We ran r²SCAN on V(Au)^{0} (next to 4 Al, 6 Au, 1 Mg and 3 Sc) in MgScAu4Al2 intermetallic (R-3m) (32-atom simulation cell) and found that its mean radial shift ⟨Δr⟩ of the defect's first neighbours (negative if inward) is -0.068 angstrom and its maximum host-atom displacement is 0.326 angstrom.
When Pb2VO2(SeO3)2Cl (P21) is calculated with B3LYP, the heat of formation is -1.4 eV per atom.
We ran r²SCAN on HfTiSnC (hafnium titanium tin carbide) (P-6m2) and found that its plasma frequency is 4.82 eV, its rms electron group velocity at EF is 6.12 ×10⁵ m/s, its bulk resistivity × electron mean free path is 13.8 ×10⁻¹⁶ Ω m², its lowest plasma frequency ωp is 3.29 eV, its ωp,max is 5.42 eV and its resistivity scaling figure of merit ρλ for the best axis is 11.1 ×10⁻¹⁶ Ω m².
When MgCu2Ga intermetallic (Fm-3m) is calculated with r²SCAN, the plasma frequency is 8.00 eV, the rms electron group velocity at EF is 12.9 ×10⁵ m/s and the bulk resistivity × electron mean free path is 10.0 ×10⁻¹⁶ Ω m².
We ran r²SCAN on LaIrSn intermetallic (P-62m) and found that its ρλ along the worst axis is 26.2 ×10⁻¹⁶ Ω m².
We ran r²SCAN on CrRh4IrGa2 intermetallic (P4/mmm) and found that its magnitude of the Cr spin magnetic moment with spin-orbit coupling is 2.51 Bohr magnetons.
We ran r²SCAN on the (10-10) surface of Y3IrCu2Al3 (P-62m) (ending in Y over Cu) and found that its isotropic surface stress f (tensile positive) is 0.7 N/m.
When Ti2Pd8As (titanium palladium arsenide) (Immm) is calculated with r²SCAN, the interband imaginary permittivity ε″ at 0.5 eV is 30, the interband imaginary permittivity ε″ at 0.75 eV is 32, the interband imaginary permittivity ε″ at 1 eV is 31, the interband imaginary permittivity ε″ at 1.25 eV is 25, the interband imaginary permittivity ε″ at 1.5 eV is 34 and the interband imaginary permittivity ε″ at 2 eV is 30.
We ran r²SCAN on AlBInP3 (Cm) and found that its mass density is 3.640 g/cm³, its average nearest-neighbor distance is 2.155 angstrom, its a is 12.45 angstrom, its b lattice parameter is 3.683 angstrom, its c-axis length is 5.424 angstrom and its β angle of the conventional unit cell is 115.7 °.
We ran r²SCAN on RhCo intermetallic (R-3m) and found that its electronic density of states near the Fermi level (within about 0.2 eV) is 1.028 states/eV per atom, its average electron speed at the Fermi level is 4.210 10⁵ m/s, its spin polarization P close to the Fermi level is -62.70 % and its largest local magnetic moment (spin contribution) is 2.112 Bohr magnetons.
When Na2CrUS4 (P2/m) is calculated with r²SCAN, the NN Cr–S separation is 2.53 angstrom, the NN U–S separation is 2.71 angstrom and the NN Na–S separation is 2.80 angstrom.
We ran r²SCAN on the (10-10) surface of MgZr3 (R-3m) (9.1 Å film) and found that its workfunction is 3.6 eV.